RhIr3 [I4/mmm] / r²SCAN / unit-cell volume: 112.5 Å³ / number of atoms in the cell: 8 / volume per atom: 14.06 Å³
AlGaS2Te [Cc] / PBEsol / unit-cell volume (Z = 4): 500.1 Å³ / volume per atom: 25.00 Å³
Ti3FeRu5Si3 [Imm2] / r²SCAN / unit-cell volume (Z = 2): 310.7 Å³ / volume per atom: 12.94 Å³
2H-InAs / PET-OMat-S (machine-learned potential) / unit-cell volume (4 atoms): 118.8 Å³
zeta-Fe2N / PBEsol / unit-cell volume (Z = 4): 108.0 Å³
Sr2ZrHfO6 [P4/mmm] / LDA / unit-cell volume: 136.2 Å³ / number of formula units Z: 1
SnSi9 [Imm2] / r²SCAN / unit-cell volume: 427.6 Å³ / number of atoms in the cell: 20
HfZr2TiSi8 [Amm2] / PBEsol / unit-cell volume: 375.4 Å³ / number of atoms in the cell: 24
BaSbAsO6 [P312] / PBEsol / unit-cell volume: 131.6 Å³ / number of formula units Z: 1
Cd5Zn22O27 [Imm2] / PBE0 / unit-cell volume: 1364 Å³ / number of atoms in the cell: 108
Ge3O4(AsO4) [P-4] / r²SCAN / unit-cell volume: 199.6 Å³ / number of atoms in the cell: 12
In6AlP4As3 [R3m] / HSE06 / unit-cell volume (hexagonal axes, 42 atoms): 1094 Å³